Within r2SCAN, PtYSr2O6 (P21/c) is found to have a modulus of the Pt atomic spin moment with SO coupling of 0.00 μ_B and a total spin mag. moment incl. SO coupling of 0.00 μB per formula unit.

Within r2SCAN+U, TiPuO5 (C2/m) is found to have a modulus of the Pu atomic spin moment with SO coupling of 1.65 μ_B.

Pu2BrCl3 (C2/m) was studied in r2SCAN+rVV10, where its modulus of the Pu atomic spin moment with SO coupling equals 5.10 μ_B and its total spin mag. moment incl. SO coupling equals 11.73 μB per formula unit.

Within r2SCAN+rVV10, VMn2Tl2Te6 (C2/m) is found to have a modulus of the Mn atomic spin moment with SO coupling of 3.94 μ_B, a modulus of the V atomic spin moment with SO coupling of 2.21 μ_B, a modulus of the Te atomic spin moment with SO coupling of 0.15 μ_B and a total spin mag. moment incl. SO coupling of 9.43 μB per formula unit.

PuK3Rb2O6 (C2/m) was studied in r2SCAN, where its modulus of the Pu atomic spin moment with SO coupling equals 1.11 μ_B and its total spin mag. moment incl. SO coupling equals 0.97 μB per formula unit.

FeCs2Te3 (Cmcm) was studied in r2SCAN+rVV10, where its modulus of the Fe atomic spin moment with SO coupling equals 3.44 μ_B.

Within r2SCAN, PtEuSr2O6 (P21/c) is found to have a modulus of the Eu atomic spin moment with SO coupling of 5.86 μ_B, a modulus of the Pt atomic spin moment with SO coupling of 0.24 μ_B and a total spin mag. moment incl. SO coupling of 5.21 μB per formula unit.

MnTl3Br6 (P-1) was studied in r2SCAN+U+rVV10, where its modulus of the Mn atomic spin moment with SO coupling equals 4.45 μ_B.

D019 Co3Pt (P63/mmc) was studied in r2SCAN, where its modulus of the Co atomic spin moment with SO coupling equals 2.04 μ_B, its modulus of the Pt atomic spin moment with SO coupling equals 0.36 μ_B and its total spin mag. moment incl. SO coupling equals 6.05 μB per formula unit.

Within r2SCAN, PtCo2Ti (P4/mmm) is found to have a modulus of the Ti atomic spin moment with SO coupling of 0.58 μ_B, a modulus of the Co atomic spin moment with SO coupling of 1.44 μ_B and a total spin mag. moment incl. SO coupling of 1.86 μB per formula unit.

NaPtS2O8 (C2/m) was studied in r2SCAN, where its modulus of the Pt atomic spin moment with SO coupling equals 0.53 μ_B.

Y8GeSb5 (I-4) was studied in r2SCAN+rVV10, where its modulus of the Y atomic spin moment with SO coupling equals 0.26 μ_B and its total spin mag. moment incl. SO coupling equals 4.63 μB per formula unit.

PuHgI3 (P-1) was studied in r2SCAN+rVV10, where its modulus of the Pu atomic spin moment with SO coupling equals 4.75 μ_B.

Within r2SCAN+U, SnCr2CdO6 (R3) is found to have a modulus of the Cr atomic spin moment with SO coupling of 2.44 μ_B.

Within r2SCAN, TaMn2Na3Se6 (C2/m) is found to have a modulus of the Mn atomic spin moment with SO coupling of 4.38 μ_B.

Within r2SCAN, SrBa2SbO6 (R-3) is found to have a modulus of the O atomic spin moment with SO coupling of 0.16 μ_B and a total spin mag. moment incl. SO coupling of 1.00 μB per formula unit.

Within r2SCAN+rVV10, InEuFr2I6 (Fm-3m) is found to have a modulus of the Eu atomic spin moment with SO coupling of 6.70 μ_B.

Within r2SCAN+U, MnBi2NaO6 (R3) is found to have a modulus of the Mn atomic spin moment with SO coupling of 2.58 μ_B and a total spin mag. moment incl. SO coupling of 1.99 μB per formula unit.

Within r2SCAN, AlAuTi2 (P4/mmm) is found to have a modulus of the Ti atomic spin moment with SO coupling of 0.77 μ_B.

Within r2SCAN+U, CsNa2PuCl6 (R3) is found to have a modulus of the Pu atomic spin moment with SO coupling of 4.56 μ_B and a total spin mag. moment incl. SO coupling of 4.85 μB per formula unit.

Within r2SCAN+U, Ba2MnTeO6 (Fm-3m) is found to have a modulus of the Mn atomic spin moment with SO coupling of 4.22 μ_B.

Within r2SCAN+U+rVV10, Ti3PoCl7 (P3m1) is found to have a modulus of the Ti atomic spin moment with SO coupling of 0.87 μ_B and a total spin mag. moment incl. SO coupling of 3.03 μB per formula unit.

Within r2SCAN, Ba2SrOsO6 (I4/m) is found to have a modulus of the Os atomic spin moment with SO coupling of 0.79 μ_B.

CoHfAs2 (P4/nmm) was studied in r2SCAN, where its modulus of the Co atomic spin moment with SO coupling equals 1.00 μ_B and its total spin mag. moment incl. SO coupling equals 0.99 μB per formula unit.

Within r2SCAN+rVV10, PuTl2S3 (P21/m) is found to have a modulus of the Pu atomic spin moment with SO coupling of 3.82 μ_B.

Within r2SCAN, IrRhCa2O6 (C2/m) is found to have a modulus of the Rh atomic spin moment with SO coupling of 0.35 μ_B, a modulus of the Ir atomic spin moment with SO coupling of 0.53 μ_B and a total spin mag. moment incl. SO coupling of 1.93 μB per formula unit.

Pu2NaF9 (Cc) was studied in r2SCAN+U, where its modulus of the Pu atomic spin moment with SO coupling equals 3.42 μ_B and its total spin mag. moment incl. SO coupling equals 7.69 μB per formula unit.

Within r2SCAN+rVV10, TiMnFr2S4 (Fddd) is found to have a modulus of the Mn atomic spin moment with SO coupling of 4.00 μ_B and a modulus of the Ti atomic spin moment with SO coupling of 0.17 μ_B.

Within r2SCAN, Co2Pt2GeSi (P4mm) is found to have a modulus of the Co atomic spin moment with SO coupling of 0.97 μ_B and a total spin mag. moment incl. SO coupling of 1.74 μB per formula unit.

cubic double perovskite IrYSr2O6 was studied in r2SCAN, where its modulus of the Ir atomic spin moment with SO coupling equals 0.72 μ_B and its total spin mag. moment incl. SO coupling equals 1.69 μB per formula unit.

VMnPbCl6 (P-31c) was studied in r2SCAN+U+rVV10, where its modulus of the Mn atomic spin moment with SO coupling equals 4.49 μ_B and its modulus of the V atomic spin moment with SO coupling equals 2.48 μ_B.

Within r2SCAN+U, CuPdPuO6 (P-1) is found to have a modulus of the Cu atomic spin moment with SO coupling of 0.67 μ_B, a modulus of the Pu atomic spin moment with SO coupling of 1.75 μ_B and a total spin mag. moment incl. SO coupling of 1.88 μB per formula unit.